DFT results

YScGeSe (R3m) / DFT-r2SCAN / occupied Ge 4p band center relative to the Fermi level -1.50 eV / Se 4p PDOS per atom integrated over occupied states 4.7 / occupied Se 4p band center relative to the Fermi level -4.08 eV
La6P2SeS3 (C2/m) / r²SCAN+rVV10 / occupied Se 4p band center relative to the Fermi level -4.29 eV / S 3p PDOS per atom integrated over occupied states 4.5 / occupied S 3p band center relative to the Fermi level -4.54 eV